r2SCAN with spin–orbit coupling run on hexagonal tungsten carbide (remark: The undoped crystal's own electrons and holes change the coefficient by 10 μV/K or more up to 10²¹ per cm³ at 300 K, up to 10²¹ at 600 K and up to 10²¹ at 900 K, and the second set's often at heavier doping and lower temperature too. Those values hang on the overlap, and on giving electrons and holes the same relaxation time. r2SCAN can close a real gap. HSE06 gives these bands no gap) finished: undoped electrical conductivity over relaxation time at 300 K = 160 ×10¹⁸ per Ω m s, undoped electrical conductivity over relaxation time at 600 K = 170 ×10¹⁸ per Ω m s, undoped electrical conductivity over relaxation time at 900 K = 170 ×10¹⁸ per Ω m s
r2SCAN with spin–orbit coupling run on tetragonal HoBi2O4Cl (P4/mmm) finished: undoped electrical conductivity over relaxation time along the a axis at 900 K = 0.00020 ×10¹⁸ per Ω m s, conductivity-to-relaxation-time ratio (undoped, c direction, 900 K) = 0.00012 ×10¹⁸ per Ω m s
HSE06 with spin–orbit coupling run on In2GeSe4 (C2/m) finished: undoped electrical conductivity over relaxation time at 300 K = 6.7e-05 ×10¹⁸ per Ω m s, undoped electrical conductivity over relaxation time at 600 K = 0.045 ×10¹⁸ per Ω m s, undoped electrical conductivity over relaxation time at 900 K = 0.51 ×10¹⁸ per Ω m s
HSE06 with spin–orbit coupling run on orthorhombic HfCoP (Pnma) finished: undoped electrical conductivity over relaxation time along the a axis at 300 K = 14 ×10¹⁸ per Ω m s, undoped electrical conductivity over relaxation time along the a axis at 600 K = 14 ×10¹⁸ per Ω m s, undoped electrical conductivity over relaxation time along the a axis at 900 K = 16 ×10¹⁸ per Ω m s, ratio of b-axis electrical conductivity to relaxation time at 300 K without doping = 27 ×10¹⁸ per Ω m s, ratio of b-axis electrical conductivity to relaxation time at 600 K without doping = 35 ×10¹⁸ per Ω m s, ratio of b-axis electrical conductivity to relaxation time at 900 K without doping = 46 ×10¹⁸ per Ω m s
HSE06 with spin–orbit coupling run on monoclinic Bi3AsS3 (P21/m) finished: intrinsic σ/τ along the most conductive axis at 300 K = 1.3 ×10¹⁸ per Ω m s, intrinsic σ/τ along the most conductive axis at 600 K = 5.3 ×10¹⁸ per Ω m s, intrinsic σ/τ along the most conductive axis at 900 K = 11 ×10¹⁸ per Ω m s, second-largest principal value of intrinsic σ/τ at 300 K = 0.76 ×10¹⁸ per Ω m s, second-largest principal value of intrinsic σ/τ at 600 K = 3.1 ×10¹⁸ per Ω m s, second-largest principal value of intrinsic σ/τ at 900 K = 6.5 ×10¹⁸ per Ω m s
HSE06 with spin–orbit coupling run on tetragonal Cu2InAlSe4 (I-4) finished: undoped electrical conductivity over relaxation time along the a axis at 900 K = 0.00098 ×10¹⁸ per Ω m s, conductivity-to-relaxation-time ratio (undoped, c direction, 900 K) = 0.00088 ×10¹⁸ per Ω m s
HSE06 with spin–orbit coupling run on hexagonal Y3CuGeSe7 (P63) finished: undoped electrical conductivity over relaxation time along the a axis at 900 K = 2.5e-05 ×10¹⁸ per Ω m s, conductivity-to-relaxation-time ratio (undoped, c direction, 900 K) = 4e-05 ×10¹⁸ per Ω m s
HSE06 with spin–orbit coupling run on orthorhombic Ca2InN (Cmcm) finished: undoped electrical conductivity over relaxation time along the a axis at 300 K = 270 ×10¹⁸ per Ω m s, undoped electrical conductivity over relaxation time along the a axis at 600 K = 270 ×10¹⁸ per Ω m s, undoped electrical conductivity over relaxation time along the a axis at 900 K = 270 ×10¹⁸ per Ω m s
r2SCAN with spin–orbit coupling run on tetragonal CoPdP (P4/nmm) (remark: The undoped crystal's own electrons and holes change the coefficient by 10 μV/K or more up to 10²¹ per cm³ at 300 K, up to 10²¹ at 600 K and up to 10²¹ at 900 K, and the second set's often at heavier doping and lower temperature too. Those values, of which some even have their sign reversed, hang on the overlap, and on giving electrons and holes the same relaxation time. r2SCAN can close a real gap. HSE06 gives these bands no gap) finished: undoped electrical conductivity over relaxation time at 300 K = 120 ×10¹⁸ per Ω m s, undoped electrical conductivity over relaxation time at 600 K = 120 ×10¹⁸ per Ω m s, undoped electrical conductivity over relaxation time at 900 K = 130 ×10¹⁸ per Ω m s
r2SCAN with spin–orbit coupling run on tetragonal Li2AgSn2 (I41/amd) (remark: The undoped crystal's own electrons and holes change the coefficient by 10 μV/K or more up to 10²¹ per cm³ at 300 K, up to 10²¹ at 600 K and up to 10²¹ at 900 K, and the second set's often at heavier doping and lower temperature too. Those values hang on the overlap, and on giving electrons and holes the same relaxation time. r2SCAN can close a real gap) finished: undoped electrical conductivity over relaxation time at 300 K = 380 ×10¹⁸ per Ω m s, undoped electrical conductivity over relaxation time at 600 K = 380 ×10¹⁸ per Ω m s, undoped electrical conductivity over relaxation time at 900 K = 380 ×10¹⁸ per Ω m s
HSE06 with spin–orbit coupling run on tetragonal BeZnSi2As4 (I-4) finished: undoped electrical conductivity over relaxation time at 900 K = 0.00037 ×10¹⁸ per Ω m s
r2SCAN with spin–orbit coupling run on trigonal Bi4GeTe7 (P-3m1) (remark: The undoped crystal's own electrons and holes change the coefficient by 10 μV/K or more up to 10¹⁹ per cm³ at 300 K, up to 10²⁰ at 600 K and up to 10²⁰ at 900 K, and the second set's often at heavier doping and lower temperature too. Those values hang on the gap, and on giving electrons and holes the same relaxation time. r2SCAN can close a real gap. HSE06 gives these bands a gap of 0.01 eV) finished: undoped electrical conductivity over relaxation time along the a axis at 300 K = 0.78 ×10¹⁸ per Ω m s, undoped electrical conductivity over relaxation time along the a axis at 600 K = 3.1 ×10¹⁸ per Ω m s, undoped electrical conductivity over relaxation time along the a axis at 900 K = 6.3 ×10¹⁸ per Ω m s